Computed values

Crystal, Symmetry, Theory, Result
AgZnScF6, P-31c, r2SCAN, ab-plane effective electron mass 0.58 m0; c-axis electron effective mass 0.61 m0
FeSb2F8, P-1, r²SCAN+U+rVV10, electron effective mass along a direction 8° from [111] 1.4 m0; electron effective mass along a direction 26° from [1−1−1] 3.0 m0; electron effective mass along a direction 3° from [01−1] 5.1 m0
SrPd4O8, R-3m, r2SCAN, ab-plane effective electron mass 4.0 m0; c-axis electron effective mass 17 m0
Rb2TlInBr4, P2/m, r²SCAN+rVV10, conduction-band effective mass along b 0.40 m0; c-axis electron effective mass 0.40 m0; electron effective mass perpendicular to the bc plane 0.69 m0
C14H13NO2, P-1, r²SCAN+rVV10, effective mass of electrons along the crystallographic a axis 1.5 m0; me* at 17° from the (010) plane normal 18 m0; electron effective mass at 18° from the c axis 44 m0
KLiBeF4, P6_3, r2SCAN, ab-plane effective electron mass 0.66 m0; c-axis electron effective mass 0.69 m0
KBa2Ni2F9, R3m, r²SCAN+U, ab-plane effective electron mass 6.5 m0
CaZnGeO4, Cmcm, r2SCAN, c-axis electron effective mass 0.28 m0; conduction-band effective mass along b 0.38 m0; effective mass of electrons along the crystallographic a axis 0.45 m0
ordered Rb0.5Li0.5VO3, C2/c, r2SCAN, electron effective mass at 4° from the c axis 1.8 m0; conduction-band effective mass along b 9.8 m0; electron eff. mass (4° off the (100) normal) 22 m0
C4H8CuN2O4, P2_1/c, r²SCAN+rVV10, electron effective mass at 19° from the c axis 14 m0; conduction-band effective mass along b 19 m0
Rb2SiTeSeS, C2/m, r²SCAN+rVV10, electron eff. mass (18° off the (100) normal) 0.72 m0; conduction-band effective mass along b 0.92 m0; electron effective mass at 18° from the c axis 2.5 m0
Gd2GeAt2, P-3m1, r²SCAN+rVV10, ab-plane effective electron mass 0.27 m0; c-axis electron effective mass 1.8 m0
Rb3Ho(AsO4)2, P-3m1, r2SCAN, ab-plane effective electron mass 0.43 m0; c-axis electron effective mass 0.48 m0
MgCrO4·11H2O, P-1, r²SCAN+rVV10, conduction-band effective mass along the [1−10] axis 12 m0; conduction-band effective mass along the [110] axis 20 m0
Rb2ZnPt2O6, C2/m, r2SCAN, electron effective mass along a direction 16° from [10−1] 1.1 m0; conduction-band effective mass along b 1.5 m0; electron effective mass along a direction 5° from [101] 6.3 m0
Cs3HoF6, C2/m, r2SCAN, electron eff. mass (4° off the (100) normal) 0.46 m0; conduction-band effective mass along b 0.49 m0; electron effective mass at 4° from the c axis 0.56 m0
Ba5WN5, C2/m, r²SCAN+rVV10, electron eff. mass (5° off the (100) normal) 1.5 m0; conduction-band effective mass along b 2.0 m0; electron effective mass at 5° from the c axis 3.6 m0
CaLaFeVO6, Pc, r²SCAN+U, electron eff. mass (26° off the (100) normal) 3.0 m0; conduction-band effective mass along b 3.1 m0; electron effective mass along a direction 6° from [10−1] 3.3 m0
promethium trichloride (PmCl3), P6_3/mmc, r²SCAN+rVV10, ab-plane effective electron mass 1.2 m0; c-axis electron effective mass 0.51 m0
KCe2NbO6, C2/m, r²SCAN+U, conduction-band effective mass along b 2.4 m0; electron effective mass along a direction 14° from the reciprocal axis c* 5.0 m0; me* at 14° from a 26 m0
Aurivillius-phase Bi2W2O9, Pbcn, r2SCAN, c-axis electron effective mass 0.76 m0; conduction-band effective mass along b 2.0 m0
TlAc(PO4)2, R-3, r2SCAN, ab-plane effective electron mass 0.89 m0; c-axis electron effective mass 0.77 m0
TlH2Br3, C2/c, r²SCAN+rVV10, electron effective mass along a direction 11° from [10−1] 0.51 m0; conduction-band effective mass along b 0.76 m0; electron effective mass along a direction 15° from [101] 1.1 m0
CaY2IrO6, P2_1/c, r2SCAN, conduction-band effective mass along b 7.0 m0; effective mass of electrons along the crystallographic a axis 8.6 m0